DFT results

ScRu3Ga2 (Cmmm) by r²SCAN => states at the Fermi level 0.70 per eV per atom